Calculated properties

Calculations on the cobalt niobium telluride CoNbTe$_2$ in No. 64 with r2SCAN+rVV10 yield an exfoliation energy (E$_{exf}$) of 24.9 meV Å⁻², a layer exfoliation energy (ΔE$_{exf}$) of 77 meV/atom, a Fermi-level DOS of the isolated layer of 0.53 per eV per atom, a work function W of the 2D sheet of 4.49 eV and a vertical distance between the top and bottom atoms of a layer of 4.68 angstrom.
Calculations on the (112) surface of intermetallic CaMgGa$_3$ in No. 119 with r2SCAN yield a surface formation energy of 0.84 J m⁻².
Calculations on the gadolinium ruthenium oxide Gd$_4$Ru$_6$O$_{19}$ in No. 197 with r2SCAN (remark: may be too low, without LO-TO splitting) yield a highest lattice vibrational frequency of 727 cm^-1.
Calculations on the copper nickel selenide CuNi$_2$Se$_4$ in No. 65 with r2SCAN yield a bulk modulus of 84 GPa.
Calculations on the scandium gallium molybdenum oxide ScGaMoO$_6$ in No. 102 with r2SCAN (remark: signs depend on the cell's orientation) yield an ionic part of the EO coefficient r$_{33}$ of 8.08 pm/V, an ionic part of the EO coefficient r$_{13}$ of 1.11 pm/V and an ionic part of the EO coefficient r$_{51}$ of -0.64 pm/V.
Calculations on CsKSe in P42/mmc with PBEsol (remark: without LO-TO splitting) yield a highest Γ-point phonon frequency of 118 cm^-1.
With r2SCAN, we obtain for BaPd3Ga2 in P6/mmm an enthalpy of formation of -0.77 eV per atom.
With r2SCAN, we obtain for intermetallic NaGa$_4$ in No. 139 a CIELAB lightness L* of 82, an a* value of 0.00, a CIELAB b* of -2 and a CIE 1976 a,b chroma of 2.
Calculations on an Ag(111)/SnO$_2$(101) (rutile structure) stack with r2SCAN+rVV10 (remark: this method failed a lab check: a work of adhesion's change between two substrates) yield a work of separation W$_{sep}$ of 1.27 J m⁻², a work of adhesion (capped at twice the metal surface energy) of 1.27 J m⁻² and an angle of contact of 88.6 °.
With r2SCAN, we obtain for Sc5Pt6Sn in Immm a reflectance at a wavelength of 450 nm of 31 %, a reflectance at a wavelength of 550 nm of 48 %, a reflectance at a wavelength of 633 nm of 60 % and a reflectance at a wavelength of 650 nm of 62 %.
Calculations on the hafnium indium nitride Hf$_2$InN$_2$ in No. 10 with r2SCAN+D3(BJ) yield a volume per atom of 16.3 Å^3/atom.
Calculations on the palladium platinum antimonide PdPtSb$_6$ in No. 12 with r2SCAN+rVV10 yield a DOS(E$_F$) (with SOC) of 0.59 per eV per atom.
With r2SCAN, we obtain for C$_5$PbSi$_4$ in No. 156 a lowest optical-branch frequency at the BZ center (negative for an imaginary mode) of 82.47 cm^-1, a Tr(κ$_L$)/3 at room temperature of 125.7 W/mK, a 300 K lattice thermal conductivity (LTC) transverse to the c axis of 171.3 W/mK and a directionally averaged lattice thermal conductivity at room temperature without isotope scattering of 135.1 W/mK.
Calculations on CaCO$_3$(21$\bar{3}$4) with a δ-NbN(100) overlayer with r2SCAN+rVV10 (remark: this method failed a lab check: work of separation) yield a work of separation W$_{sep}$ of 1.09 J m⁻².
With r2SCAN+rVV10, we obtain for the cesium scandium tin bromide CsScSnBr$_6$ in No. 149 a distance to the convex hull of 60 meV/atom, a cohesive energy E$_c$ of 3.51 eV per atom, a density ρ of 3.58 g/cm3 and a formation energy per atom including spin-orbit coupling of -1.579 eV per atom.
Calculations on CaF$_2$SbSr in No. 107 with r2SCAN yield a volume per atom of 21.3 Å^3/atom.